DFT results

Ag1 Br1 (F-43m, no. 216) was studied in r2SCAN, where its ρ_calc equals 5.11 g/cm³, its signed distance to the hull of all other phases (positive above) equals 32 meV/atom and its E_coh equals 2.52 eV per atom. In the lab, Ag1 Br1 (Fm-3m) shows a cohesive energy of 496.8 kJ/mol, or 2.5745 eV per atom (enthalpy of atomisation at 298.15 K). In the lab, Ag1 Br1 (cubic, Fm-3m) shows a density of 6473 kg/m³ (293 K).

B1 Ca1 Ru2 Sn2 (P4/mmm, no. 123) was studied in r2SCAN, where its ρ × λ (worst axis) equals 26.4 ×10⁻¹⁶ Ω m².

C14H12INTe (P-1, no. 2) was studied in r2SCAN+rVV10, where its ΔE_hull equals 196 meV/atom, its E_coh equals 4.99 eV per atom, its ρ_calc equals 2.21 g/cm³ and its formation energy with SOC equals 0.005 eV per atom.

The (110) facet of zinc-blende GaN was studied in HSE06, as a correction to r2SCAN+rVV10, where its surface ionization energy I from DFT-HSE06 equals 6.51 eV and its E_vac − EC (HSE06) equals 3.46 eV. In the lab, GaN (P63mc) shows a surface ionisation energy of 7.5 eV (p-type; sum of electron affinity and band gap) and a surface electron affinity of 4.1 eV.

Within HSE06, N vacancy in Sr5Ti2N6 (C2/c) (site 8f at 0.06 0.48 0.38) is found to have a (+2/+1) defect level above the top of the valence band of 1.11 eV, a (+2/+1) defect level below the bottom of the conduction band of 1.48 eV, a (+1/0) defect level above the top of the valence band of 2.47 eV and a donor ionization energy (+1/0) of 0.12 eV.

Within r2SCAN, O1 Sb1 Sc4 Sn1 (Cmcm, no. 63) is found to have a dNN(Sc–O) of 2.12 Å, a dNN(Sc–Sn) of 2.94 Å and a dNN(Sc–Sb) of 2.95 Å.

the cubic Ti2C(111)/hexagonal AlN(0001)A interface was studied in r2SCAN+rVV10 with HSE06 band edges (remark: this method failed a lab check: a barrier's change between two metals on one substrate), where its barrier height ΦBn equals 2.76 eV and its barrier height ΦBp equals 2.89 eV.

Al2 Mg1 Se2 Te2 (P1, no. 1) (calculated at 600 K) was studied in r2SCAN+rVV10, where its median mean free path (MFP) of heat-conducting phonons equals 40 nm, its median group speed of heat-conducting phonon modes equals 2.1 km s⁻¹ and its median phonon scattering time for heat-carrying modes equals 18 ps.

B1 N1 Zr3 (Cmcm, no. 63) was studied in r2SCAN, where its Vzz(B) equals -0.33 ×10²¹ V/m², its η of the EFG at B equals 0.97, its unsigned quadrupole coupling constant (QCC) of B equals 0.321 MHz, its highest-frequency B NQR line equals 0.184 MHz, its Vzz(N) equals -0.84 ×10²¹ V/m² and its η of the EFG at N equals 0.14.

Electron carriers in N2 Na1 Ta1 (R-3m, no. 166) was studied in r2SCAN + SOC, where its Seebeck coefficient at 600 K and a carrier concentration of 1e+18 cm⁻³ equals -663 uV/K, its Seebeck coefficient at 600 K and a carrier concentration of 1e+19 cm⁻³ equals -465 uV/K, its Seebeck coefficient at 600 K and a carrier concentration of 1e+20 cm⁻³ equals -272 uV/K and its Seebeck coefficient at 600 K and a carrier concentration of 1e+21 cm⁻³ equals -112 uV/K.

4H-BaRuO3 (P63/mmc) was studied in r2SCAN, where its elastic shear modulus equals 61 GPa and its modulus of elasticity in tension equals 155 GPa.

Within HSE06, Ag1 K4 Li3 Se4 (I-42m, no. 121) is found to have a calculated electronic band gap of 2.9 eV.

Within r2SCAN, Ba6Ga5O (R-3c) (remark: metallic, and in good metals electrons carry most of the heat) is found to have a ratio of bulk modulus to shear modulus of 1.75, a longitudinal sound velocity of 3.28 km s⁻¹, a transverse sound velocity of 1.87 km s⁻¹, a vm of 2.08 km s⁻¹, a Debye characteristic temperature of 197 K and a glass limit of κ_lat of 0.39 W/(m K).

Within r2SCAN, YSc(BO3)2 (R-3) is found to have a calculated lowest direct bandgap of 5.16 eV.

S2 Se2 V1 W1 (P-6m2, no. 187) was studied in r2SCAN+rVV10, where its 11 component of the elastic stiffness tensor in Voigt notation equals 195 GPa, its 12 component of the elastic stiffness tensor in Voigt notation equals 55.4 GPa, its 13 component of the elastic stiffness tensor in Voigt notation equals 9.6 GPa, its 33 component of the elastic stiffness tensor in Voigt notation equals 47.5 GPa and its 44 component of the elastic stiffness tensor in Voigt notation equals 12.2 GPa.

Al6 As2 P1 Sb3 (P3m1, no. 156) ((0001)-plane biaxial strain: +0.75%) was studied in PBEsol, where its volume equals 26 Å³/atom.

ordered Cd0.4Hg0.4Zn0.2S (I-4m2, no. 119) ((001)-plane biaxial strain: -1%) was studied in HSE06 (remark: without LO-TO splitting), where its highest optical phonon frequency at Γ equals 304 cm-1.

Within HSE06+D3, Cs2NaLi4SbTe2 (R3m) is found to have a net magnetic moment μ of 0.0 μB per atom.

P1 S3 Sc4 (Pm-3m, no. 221) was studied in r2SCAN, where its density of states at the Fermi level equals 0.45 per eV per atom.

Within r2SCAN, the (10-11) facet of La3 O6 Sn1 (R-3, no. 148) (O termination above La, from the bulk band edges) is found to have a surface electron affinity χ of 0.9 eV.

Within HSE06, the (100) surface of SnIrS (P21/c) (ending in S over Ir, from the bulk band edges) is found to have a VBM depth below vacuum of 5.2 eV.

A Rb monovacancy in Rb1 Sb2 (C2/m, no. 12) (in the growth limit that most favours this defect) was studied in r2SCAN+rVV10 with HSE06 band edges, where its defect formation energy E^f for a mid-gap Fermi level equals 0.57 eV.

Ba1 Mn1 Se3 (C2/c, no. 15) was studied in r2SCAN+rVV10, where its average Bader volume of Ba equals 27.0 Å^3, its average Bader volume of Mn equals 10.1 Å^3 and its average Bader volume of Se equals 29.6 Å^3.

ordered Cs0.5Rb0.5PbAs (P3m1, no. 156) was studied in r2SCAN+rVV10, where its ΔE_hull equals 10 meV/atom, its E_coh equals 2.79 eV per atom, its ρ_calc equals 6.04 g/cm³ and its formation energy with SOC equals -0.449 eV per atom.

B1 N1 Ti2 (Cmcm, no. 63) (+2.25% shear, axes [100] and [010]) was studied in PBEsol, where its lowest ω_opt(Γ) (< 0 if imaginary) equals 176.9 cm-1.

ordered W0.75Mo0.25Te0.5SeS0.5 (P3m1, no. 156) was studied in r2SCAN+rVV10, where its Re εr at 633 nm wavelength equals 19 and its imaginary part of the relative permittivity at 633 nm equals 7.8.

Within r2SCAN, Ir3 Rh1 Sr2 (R-3m, no. 166) is found to have a total DOS at the Fermi energy calculated with SOC of 0.92 per eV per atom.

Within r2SCAN, Be1 Hg1 Se2 (Pna2_1, no. 33) is found to have a Be rms vibrational amplitude per axis at 0 K of 7.0 pm, a Be rms vibrational amplitude per axis at 300 K of 10.8 pm, a Se rms vibrational amplitude per axis at 0 K of 4.2 pm, a Se rms vibrational amplitude per axis at 300 K of 9.9 pm, a Hg rms vibrational amplitude per axis at 0 K of 4.3 pm and a Hg rms vibrational amplitude per axis at 300 K of 14.4 pm.

Within BLYP, Co1 P1 (Pnma, no. 62) is found to have a spin moment of cobalt of 0.00 μ_B.

Within r2SCAN, Os3Sn7 (Im-3m) is found to have a volume of 21 Å³/atom.

Within mBEEF, the (11-20) facet of Mg1 S2 Sc1 (R-3m, no. 166) (d_slab = 10.8 Å) is found to have a calculated electronic band gap of 0.0 eV.

Be on In's site in bixbyite In2O3 (Ia-3) (site 24d at 0.28 0 0.25) was studied in r2SCAN with HSE06 band edges, where its ZPL position for electron capture by a center of charge 0 equals 1.23 eV, its average phonon energy ⟨ħω⟩ for electron trapping at a defect of charge 0 equals 49 meV and its classical NMP barrier (e⁻ capture, initial charge state 0) equals 0.03 eV.